Calculated properties

## Ag2CdSnSeS3 (space group Cm, no. 8)
r2SCAN+rVV10 results
DOS effective mass md* of the conduction band: 0.11 m₀
conduction band effective density of states Nc at 300 K: 9.3e+17 cm⁻³
CB1–CB2 separation: 2.16 eV
hole effective mass mp*: 0.72 m₀
mdh*: 1.2 m₀
NV (300 K): 3.4e+19 cm⁻³

## Na2Si3O7 (space group P2_1/c, no. 14)
r2SCAN meta-GGA results
me*: 0.52 m₀

## a-Zn0.29Sn0.28Zr0.22Al0.21O1.605
r2SCAN+rVV10 results
remark: a learned potential made the glass
harmonic cV at 500 K: 0.556 J/(g K)
harmonic cV at 600 K: 0.576 J/(g K)

## SrYNi2As2 (space group P-3m1, no. 164)
r2SCAN meta-GGA results
stiffness coefficient c11: 186 GPa
stiffness coefficient c12: 86.6 GPa
stiffness coefficient c13: 45.9 GPa
stiffness coefficient c33: 131 GPa
stiffness coefficient c44: 43.7 GPa
stiffness coefficient c14: 0.8 GPa